1. Sr3Pd4Sn2As2 (space group #164): r2SCAN zz component of the Sn electric-field-gradient tensor in its principal axis system 2.56 ×10²¹ V/m², ηQ(Sn) 0.00, zz component of the As electric-field-gradient tensor in its principal axis system -7.10 ×10²¹ V/m², ηQ(As) 0.00, As NQCC (absolute value) 53.4 MHz, highest NQR transition frequency for As 26.7 MHz
2. Y3Mg2Pd2CuAl (space group #38): r2SCAN zz component of the Mg electric-field-gradient tensor in its principal axis system -0.46 ×10²¹ V/m², ηQ(Mg) 0.33, Mg NQCC (absolute value) 2.21 MHz, highest NQR transition frequency for Mg 0.649 MHz, zz component of the Pd electric-field-gradient tensor in its principal axis system 11.2 ×10²¹ V/m², ηQ(Pd) 0.92
3. ordered BeTe0.5Se0.5 (space group #115): r2SCAN zz component of the Se electric-field-gradient tensor in its principal axis system -3.70 ×10²¹ V/m², ηQ(Se) 0.00
4. Cr3Pd12In (space group #123): r2SCAN zz component of the In electric-field-gradient tensor in its principal axis system 0.41 ×10²¹ V/m², ηQ(In) 0.00, In NQCC (absolute value) 7.57 MHz, highest NQR transition frequency for In 1.26 MHz
5. C4H10CdCl4F6N2 (space group C2/c): r2SCAN+rVV10 zz component of the N electric-field-gradient tensor in its principal axis system 2.82 ×10²¹ V/m², ηQ(N) 0.24, N NQCC (absolute value) 1.39 MHz, highest NQR transition frequency for N 1.13 MHz, zz component of the Cd electric-field-gradient tensor in its principal axis system -5.78 ×10²¹ V/m², ηQ(Cd) 0.06
6. CH3N2ORb (space group #61): r2SCAN+rVV10 zz component of the O electric-field-gradient tensor in its principal axis system 12.4 ×10²¹ V/m², ηQ(O) 0.90, O NQCC (absolute value) 7.65 MHz, highest NQR transition frequency for O 2.06 MHz
7. Ba4SrAg5 (space group P4/mmm): r2SCAN zz component of the Sr electric-field-gradient tensor in its principal axis system 3.54 ×10²¹ V/m², ηQ(Sr) 0.00, Sr NQCC (absolute value) 26.1 MHz, highest NQR transition frequency for Sr 4.35 MHz
8. BaZn3Ga2 (space group #12): r2SCAN zz component of the Ba electric-field-gradient tensor in its principal axis system 11.4 ×10²¹ V/m², ηQ(Ba) 0.32, Ba NQCC (absolute value) 64.9 MHz, highest NQR transition frequency for Ba 33.0 MHz
9. AgGa2 (space group #164): r2SCAN zz component of the Ag electric-field-gradient tensor in its principal axis system -3.22 ×10²¹ V/m², ηQ(Ag) 0.01, zz component of the Ga electric-field-gradient tensor in its principal axis system -6.11 ×10²¹ V/m², ηQ(Ga) 0.00, Ga NQCC (absolute value) 25.3 MHz, highest NQR transition frequency for Ga 12.6 MHz
10. Sm2UN4 (space group #55): r2SCAN zz component of the U electric-field-gradient tensor in its principal axis system -52.3 ×10²¹ V/m², ηQ(U) 0.68
11. WMo2 (space group P-1): r2SCAN zz component of the W electric-field-gradient tensor in its principal axis system -2.59 ×10²¹ V/m², ηQ(W) 0.98
12. MgFeGe (space group #129): r2SCAN zz component of the Mg electric-field-gradient tensor in its principal axis system -1.04 ×10²¹ V/m², ηQ(Mg) 0.00, Mg NQCC (absolute value) 4.99 MHz, highest NQR transition frequency for Mg 1.50 MHz, zz component of the Fe electric-field-gradient tensor in its principal axis system 0.60 ×10²¹ V/m², ηQ(Fe) 0.00
13. CsAgIn2Cl8 (space group R-3): r2SCAN+rVV10 zz component of the Cs electric-field-gradient tensor in its principal axis system -1.40 ×10²¹ V/m², ηQ(Cs) 0.00, Cs NQCC (absolute value) 0.116 MHz, highest NQR transition frequency for Cs 0.025 MHz, zz component of the Ag electric-field-gradient tensor in its principal axis system -0.34 ×10²¹ V/m², ηQ(Ag) 0.00
14. ScRhZn (space group #63): r2SCAN zz component of the Zn electric-field-gradient tensor in its principal axis system 8.53 ×10²¹ V/m², ηQ(Zn) 0.25, Zn NQCC (absolute value) 25.2 MHz, highest NQR transition frequency for Zn 7.46 MHz
15. ScGa(BO3)2 (space group #148): r2SCAN zz component of the Sc electric-field-gradient tensor in its principal axis system -2.61 ×10²¹ V/m², ηQ(Sc) 0.00, Sc NQCC (absolute value) 13.9 MHz, highest NQR transition frequency for Sc 2.98 MHz, zz component of the Ga electric-field-gradient tensor in its principal axis system -1.07 ×10²¹ V/m², ηQ(Ga) 0.00
16. Ni6RuPt (space group #123): r2SCAN zz component of the Ru electric-field-gradient tensor in its principal axis system 0.72 ×10²¹ V/m², ηQ(Ru) 0.00, Ru NQCC (absolute value) 8.02 MHz, highest NQR transition frequency for Ru 2.41 MHz